Calculated properties

| formula | space group | functional | result |
|---|---|---|---|
| Ca2IrO4 | Cmmm | vdW-DF-cx | conventional cell volume (Z = 2) 198.5 Å³ |
| HfCr3N4 | Cmmm | MACE-MPA-0 (machine-learned potential) | volume of the unit cell (Z = 2) 152.4 Å³ |
| Pa2ZnAl3 | P63/mmc | DFT-r2SCAN | unit cell volume 231.7 Å³; number of atoms in the cell 12; volume per atom 19.31 Å³ |
| germanium(IV) nitride (Ge3N4) | Cm, monoclinic | DFT-r2SCAN | volume of the conventional unit cell (28 atoms) 410.8 Å³ |
| ZnCrN2 | Pna21, orthorhombic | DFT-r2SCAN | unit cell volume 180.0 Å³; number of formula units Z 4 |
| C4H6AuClN2 | P-1, triclinic | r2SCAN+rVV10 | cell volume 627.8 Å³; number of atoms in the cell 56 |
| Sr4CaFe2O6S2 | P-4m2, tetragonal | DFT-r2SCAN | unit cell volume 254.2 Å³; number of formula units Z 1 |
| CsKCd2Cl4Br2 | I4/mmm, tetragonal | DFT-HSE06 | unit cell volume 613.4 Å³; number of formula units Z 2 |
| ZrTaTi2Si4 | Pmmm, orthorhombic | DFT-r2SCAN | conventional cell volume (Z = 1) 125.5 Å³ |
| BeSiO2(OH)2 | P21, monoclinic | r2SCAN+rVV10 | unit-cell volume 147.8 Å³; number of formula units Z 2 |
| LiVN2 | R-3m, rhombohedral | r2SCAN+rVV10 | conventional cell volume (hexagonal axes, 12 atoms) 103.8 Å³ |
| Ni3Au3Pd2 | C222, orthorhombic | r2SCAN+rVV10 | conventional cell volume (16 atoms) 228.6 Å³ |